First-principles data

Compound	Method	Remark	Result	lab value
SrTiN2(001) [P4/nmm] covered by InGa3N4(010) [Cm] [wurtzite (11-20)]	r2SCAN+rVV10 with HSE06 band edges	-	valence band step from SrTiN2 to InGa3N4 0.589 eV; conduction band step from SrTiN2 to InGa3N4 0.860 eV	-
PbS(100) [Fm-3m] covered by AlInAs2(001) [P-4m2] [zincblende (100)]	r2SCAN+rVV10 with HSE06 band edges	-	valence band step from PbS to AlInAs2 -0.100 eV	-
ZnCO3(10-14) [R-3c] covered by RuSi(100) [P2_13]	r2SCAN+rVV10 with HSE06 band edges	-	valence band step from ZnCO3 to RuSi 3.19 eV; conduction band step from ZnCO3 to RuSi -1.95 eV	-
I-42d AgInTe2(110) on P-4m2 HgCdTe2(112) [zincblende (110)], fit 3	r2SCAN+rVV10 with dielectric-dependent hybrid r2SCAN band edges	not checked against measurements	valence band step from HgCdTe2 to AgInTe2 0.06 eV; conduction band step from HgCdTe2 to AgInTe2 0.48 eV	-
TiS2(0001) [P-3m1] covered by YN(100) [Fm-3m]	r2SCAN+rVV10 with HSE06 band edges	-	valence band step from TiS2 to YN -0.18 eV; conduction band step from TiS2 to YN 0.27 eV	-
Si(110) [Fd-3m] covered by GaP(110) [F-43m], lattice match 2	r2SCAN+rVV10 with dielectric-dependent hybrid r2SCAN band edges	this method missed its lab check	valence band step from Si to GaP -0.52 eV; conduction band step from Si to GaP 0.68 eV	the interface of Si with GaP: valence band offset 0.8 eV (Si's edge is the higher, (110) face, amorphous or crystalline Si on GaP(110), photoemission), conduction band offset 0.33 eV (GaP's edge is the higher, (110) face, amorphous or crystalline Si on GaP(110), photoemission)
Cmc21 Bi2SiO5(100) on R-3 MnTiO3(01-12)	r2SCAN+rVV10 with HSE06 band edges	-	valence band step from MnTiO3 to Bi2SiO5 -1.05 eV	-
I-42d ZnGeAs2(110) on Fd-3m Si(110)	r2SCAN+rVV10 with HSE06 band edges	not checked against measurements	valence band step from Si to ZnGeAs2 0.23 eV; conduction band step from Si to ZnGeAs2 0.13 eV	-
Cu2ZnSnSe4(001) [I-4] covered by InP(100) [F-43m], lattice match 2	r2SCAN+rVV10 with HSE06 band edges	-	valence band step from Cu2ZnSnSe4 to InP -0.360 eV; conduction band step from Cu2ZnSnSe4 to InP 0.259 eV	-
Ge(100) [Fd-3m] covered by PbCl2(100) [Pnma]	r2SCAN+rVV10 with HSE06 band edges	-	valence band step from Ge to PbCl2 -2.85 eV; conduction band step from Ge to PbCl2 0.741 eV	-
LiF(100) [Fm-3m] covered by KMgF3(100) [Pm-3m]	r2SCAN+rVV10 with HSE06 band edges	-	valence band step from LiF to KMgF3 -0.0549 eV; conduction band step from LiF to KMgF3 -2.11 eV	-
AgAlS2(101) [I-42d] covered by BaF2(110) [Fm-3m]	r2SCAN+rVV10 with HSE06 band edges	-	valence band step from AgAlS2 to BaF2 -3.29 eV; conduction band step from AgAlS2 to BaF2 2.36 eV	-